Simulation summary

1. MgTe (space group F-43m): DFT-r2SCAN unit cell volume (8 atoms) 270.6 Å³
2. Sc2GeSe (space group C2/c): DFT-r2SCAN unit cell volume 668.7 Å³, number of atoms in the cell 32